ZrCu6Al in P4/mmm was studied in DFT-PBEsol, where its K_0 equals 145 GPa.
Within TM, Hf3 S2 Se2 Te2 in P3m1 is found to have a D(E) averaged from about 0.2 eV below to about 0.2 eV above E_F of 0.210 states/eV per atom.
BaScF in P4mm was studied in DFT-r2SCAN (remark: the magnetic order is undecided), where its magnetic moment equals 0.13 Bohr magnetons per atom.
Within r²SCAN shifted to the HSE06 gap, Li1 O6 Sb1 Sc2 in R3 is found to have a refractive index at 589 nm (E ⊥ c) of 1.96 and a refractive index at 589 nm for light polarized along c of 1.92.
Within DFT-r2SCAN, Zr4PdCu3 in Cm is found to have a reflectance dip wavelength of 440 nm and a dip reflectivity R_dip of 44 %.
Within MACE-MPA-0 (machine-learned potential), Ag2 In1 Zn1 in Cmmm (remark: without LO-TO splitting) is found to have an ω_max(Γ) of 153 cm⁻¹.
Within DFT-r2SCAN, post-aragonite strontium carbonate in Pmmn is found to have a formation energy from the elements of -2.37 eV per atom. When SrCO3 (Pnma) is measured, the formation enthalpy is -1220.1 kJ/mol, or -2.5291 eV/atom (298 K).
Br2 Cl1 Nb1 O1 in C2 was studied in DFT-PBEsol, where its calculated bandgap energy equals 1.92 eV.
Li7BiSe2 in P63/mmc was studied in DFT-HSE06, where its calculated bandgap energy equals 1.56 eV.
Nb4W in I4/m (+1.5% biaxial strain in the (001) plane, other dimensions held) was studied in DFT-PBEsol, where its calculated bandgap energy equals 0.00 eV.
Within r²SCANh, AgGaSe2 in Ibam is found to have a calculated smallest direct gap of 2.444 eV. Experiment gives AgGaSe2 (chalcopyrite, I-42d) a band gap of 1.8 eV (298 K).
molybdenum ditelluride (MoTe₂) in P-6m2 was studied in r²SCAN+rVV10, where its single-layer electron affinity equals 3.91 eV, its layer thickness z_max − z_min from atomic coordinates equals 3.59 Å, its layer strain upon isolation from the bulk equals 0.0 %, its interlayer d-spacing of the bulk equals 7.34 Å and its shortest interatomic distance between layers equals 4.06 Å.
Within DFT-r2SCAN, Al2 Hf1 Sc1 in Cmmm is found to have an unscreened free-carrier plasma energy ħω_p of 4.19 eV, a minimum unscreened ħω_p over polarizations of 4.06 eV, a lowest plasmon energy of 15.57 eV, a plasmonic FOM (−Re ε/Im ε) at 633 nm of 0.04, a percentage of solar radiation absorbed by an opaque slab of 43 % and a visible transmittance T_vis at a film thickness of 10 nm of 27 %.
CsCo2PuBr8 in R-3 was studied in r²SCAN+U, where its magnetic moment equals 0.08 Bohr magnetons per atom.
Within r²SCAN+DMFT at 600 K with a fixed double counting, paramagnetic, Sr3Ni3Ga4 in C2/m (double counting: fixed, bands: r2scan, kelvin: 600) is found to have a paramagnetic DMFT band gap of 0.0 eV, a correlation-induced mass enhancement calculated with DMFT of 1.15, a DMFT Sommerfeld coefficient per mole of formula units of 16.4 mJ/(mol K²), a largest long-lived local moment of the paramagnet along a single axis from dynamical mean-field theory of 0.07 Bohr magnetons and a largest instantaneous local magnetic moment along one axis from DMFT of 0.95 Bohr magnetons.
As2 F12 Pb1 in P-4m2 was studied in r²SCAN+rVV10, where its energy above the convex hull equals 6 meV atom⁻¹, its energy of cohesion equals 3.71 eV per atom, its density equals 4.31 g/cm³ and its formation energy with SOC equals -2.359 eV per atom.
Al8 Co2 Fe1 in Immm was studied in DFT-r2SCAN, where its formation energy from the elements equals -0.28 eV per atom.
Within DFT-r2SCAN, strontium metasilicate (SrSiO₃) in Pna2₁ is found to have an energy above the convex hull of 75 meV atom⁻¹, an energy of cohesion of 6.19 eV per atom and a density of 3.18 g/cm³. Measurements on SrSiO3 (monoclinic, C2/c) find a density of 3.65 g/cm³.
Ca1 In2 Sn1 Te4 in P2/m (at a temperature of 300 K) was studied in r²SCAN+rVV10 (remark: metallic, and in good metals electrons carry most of the heat; the lattice part leaves out scattering by electrons, so may be too high), where its lattice contribution to the thermal conductivity parallel to a equals 1.4 W m⁻¹ K⁻¹, its κ_L along b equals 1.4 W m⁻¹ K⁻¹ and its phonon thermal conductivity parallel to c equals 1.4 W m⁻¹ K⁻¹.
Within DFT-r2SCAN, BaPbBO3Br in P3 (+1.2% biaxial strain in the (0001) plane) is found to have a volume per atom of 23.4 Å3/atom.
Within DFT-r2SCAN, Co3 Cr1 in Pmmn is found to have an electron occupation of the 3d subshell per chromium atom of 5.1, a chromium 3d band centre (filled states only, Fermi level at zero) of -2.75 eV, an electron occupation of the 3d subshell per cobalt atom of 7.8 and a cobalt 3d band centre (filled states only, Fermi level at zero) of -2.71 eV.
beta-zirconium monosilicide was studied in DFT-r2SCAN, where its maximum distance from Si to its first-shell neighbors equals 2.915 Å.
Fe1 Si2 Tb2 in C2/m was studied in DFT-r2SCAN, where its EFG V_zz (Fe) equals -3.06 ×10²¹ V/m² and its Fe-site field-gradient asymmetry parameter equals 0.76.
Fe4 Sb4 Ti5 in R3m was studied in DFT-r2SCAN, where its normalized volume derivative of the magnetic moment, (V/M)(dM/dV) equals 5.40 and its bulk modulus equals 105 GPa.
YScIn2O6 in R3 was studied in DFT-HSE06, where its calculated smallest direct band-gap energy E_g,dir equals 4.32 eV and its calculated E_g (with SOC) equals 4.31 eV.
Within r²SCAN+rVV10, K2 S4 Zr1 in Pbca is found to have an elastic stiffness constant C11 of 61.7 GPa, an elastic stiffness constant C12 of 10.3 GPa, an elastic stiffness constant C13 of 18.7 GPa, an elastic stiffness constant C22 of 32.9 GPa, an elastic stiffness constant C23 of 19.3 GPa and an elastic stiffness constant C33 of 49.0 GPa.
Within DFT-r2SCAN, zinc metagermanate (ZnGeO₃) in C2/c is found to have a shear modulus of 49.0 GPa, a Young's modulus E of 127 GPa, a transverse contraction ratio of 0.30, a density of 5.53 g/cm³, a bulk modulus of 83.8 GPa and a universal anisotropy factor A_U of 2.1.
C2 Si1 W1 in P6₃mc was studied in HSEsol+SOC, where its calculated bandgap energy equals 0.00 eV.
Within DFT-r2SCAN, Co4 Ga2 Sc3 in C2/m is found to have an intraband plasma frequency of 2.97 eV, an RMS Fermi velocity of 2.96 ×10⁵ m/s, a ρ_0λ product of 19.3 ×10⁻¹⁶ Ω m², a ħω_p,min of 2.06 eV, a maximum Drude plasma frequency of 4.03 eV and a resistivity × MFP along the best axis of 11.6 ×10⁻¹⁶ Ω m².
O1 Si1 Ti3 in Cmcm was studied in DFT-r2SCAN, where its formation energy from the elements equals -1.60 eV per atom.
Sb1 Si2 Ti5 in I4/mcm was studied in DFT-r2SCAN, where its volume per atom equals 16.4 Å3/atom.
Mo3 O8 Zn2 in P6₃mc was studied in DFT-r2SCAN, where its density equals 6.36 g/cm³, its E_hull (compound itself excluded from the hull) equals -31 meV atom⁻¹ and its energy of cohesion equals 5.27 eV per atom.